DFT results

Cl5IrZn (space group No. 15), no spin
functional: r2SCAN+U+rVV10
formation energy: -0.9 eV atom⁻¹

Cu2Ga2MgSr (space group No. 164)
functional: DFT-r2SCAN
formation energy: -0.3 eV atom⁻¹

Mg6N7Ti8 (space group No. 162)
functional: DFT-r2SCAN
formation energy: -1.2 eV atom⁻¹

La2PdPt (space group No. 38)
functional: DFT-r2SCAN
formation energy: -1.1 eV atom⁻¹

ReSe10Ta4 (space group No. 8)
functional: rVV10
formation energy: -0.7 eV atom⁻¹

MgHfNbAg (space group P4mm)
functional: DFT-PBEsol
formation energy: 0.0 eV atom⁻¹

B11Li6O22Rb5 (space group No. 5)
functional: revPBE+D3
formation energy: -2.3 eV atom⁻¹

MnRbS4Th (space group No. 2)
functional: r2SCAN+rVV10
formation energy: -1.6 eV atom⁻¹

PZT 50/50 (Pb2ZrTiO6) (space group No. 8)
functional: DFT-r2SCAN
formation energy: -2.6 eV atom⁻¹

CuHfPSi (space group No. 129)
functional: DFT-r2SCAN
formation energy: -0.7 eV atom⁻¹

ordered PbTe0.5Se0.5 (space group No. 166)
functional: r2SCAN+rVV10
formation energy: -0.6 eV atom⁻¹

Al4Cu (space group No. 65)
functional: DFT-r2SCAN
formation energy: 0.0 eV atom⁻¹

Ca7Cl4Cu6NaO12 (space group No. 38)
functional: r2SCAN+rVV10
formation energy: -2.1 eV atom⁻¹

CuB2O4 (space group I-42d)
functional: revPBE+D3
formation energy: -1.8 eV atom⁻¹

Ge2Nb2Ta (space group No. 127)
functional: DFT-r2SCAN
formation energy: -0.5 eV atom⁻¹

AgKNpTe3 (space group No. 63)
functional: r2SCAN+rVV10
formation energy: -1.0 eV atom⁻¹